Calculated properties

In2PAs [P-4m2] by SCAN -> cell volume 107.4 Å³, number of atoms in the cell 4
MnRu4Ge3 (manganese ruthenium germanide) [I4/mmm] by PBEsol -> cell volume (16 atoms) 212.5 Å³
InZrCN [P4/mmm] by SevenNet-0 (machine-learned potential) -> cell volume (4 atoms) 51.73 Å³
Sr3In3Ge2TaO14 [P321] by PBEsol -> cell volume 338.6 Å³, number of atoms in the cell 23, volume per atom 14.72 Å³
NiCuAs (nickel copper arsenide) [P4/nmm] by r²SCAN -> cell volume (6 atoms) 79.56 Å³
Al5N2As3 [Imm2] by r²SCAN -> cell volume (20 atoms) 336.8 Å³
Fe3GaO6 (iron gallium oxide) [Ima2] by r2SCAN+U -> cell volume 872.0 Å³, number of formula units Z 8, volume per atom 10.90 Å³
Sr2SnS3 (strontium tin sulfide) [C2/c] by r²SCAN -> cell volume (24 atoms) 649.2 Å³
TeSe3 [R-3c] by HSE12 -> cell volume (hexagonal axes) 577.7 Å³, number of atoms in the cell 24, volume per atom 24.07 Å³
WVSiGe3 [Amm2] by optB86b-vdW -> cell volume 176.3 Å³, number of formula units Z 2
intermetallic Mg4Ni3In [P4/mmm] by PBEsol -> cell volume (Z = 1) 123.9 Å³
TiRh [P4/mmm] by revPBE -> cell volume (2 atoms) 30.44 Å³
intermetallic LaCu3Pt2 [P6/mmm] by PET-OMat-S (machine-learned potential) -> cell volume (6 atoms) 103.0 Å³
D022 TaAl3 by PET-OMat-S (machine-learned potential) -> cell volume (Z = 2) 128.0 Å³
CdZnSe2 (cadmium zinc selenide) [P-4m2] by Stillinger-Weber (force field) -> cell volume (4 atoms) 100.4 Å³
Hf5TaAlC3 (hafnium tantalum aluminum carbide) [P3m1] by MACE-MPA-0 (machine-learned potential) -> cell volume (Z = 1) 163.8 Å³